According to HSE06+D3, Ga2TeS2 (#109) has a unit-cell volume (Z = 4) of 489.4 Å³ and a volume per atom of 24.47 Å³.